orthorhombic La4CuAu2Ge (Pmm2)
functional: optB88-vdW
remark: doubtful: it includes the strain energy of another functional's geometry
ΔE_mix vs. Pmm2 La4Au3Ge and Pmm2 La4Cu3Ge: 5.555 meV atom⁻¹